1. Al4Ni13Sb2Si2O28 (space group C2/m, no. 12): r2SCAN+U a-axis hole mass m_h,a 3.4 m_e
2. V2Ba5O4S8 (space group Cmce, no. 64): r²SCAN a-axis hole mass m_h,a 1.7 m_e, m_h* along c 1.9 m_e
3. Ba5Yb8Zn4O21 (space group I4/m): r²SCAN basal-plane hole effective mass 16 m_e, m_h* along c 1.1 m_e
4. MoTlNaBr6 (space group P-31c, no. 163): r2SCAN+U+rVV10 basal-plane hole effective mass 2.6 m_e, m_h* along c 6.3 m_e
5. Dy3CeRb3Se8 (space group R-3m, no. 166): r2SCAN+rVV10 basal-plane hole effective mass 0.73 m_e, m_h* along c 9.9 m_e
6. C10H10BrF6N2P (space group P21/c, no. 14): r2SCAN+rVV10 a-axis hole mass m_h,a 0.64 m_e
7. Bi4(P2Se6)3 (space group P21/c): r2SCAN+rVV10 m_h at 4° to [100] 1.0 m_e, hole effective mass along b 3.4 m_e, hole mass 4° off the ab-plane normal 4.3 m_e
8. C35H24Cu2N2O14 (space group P-1): r2SCAN+rVV10 a-axis hole mass m_h,a 1.1 m_e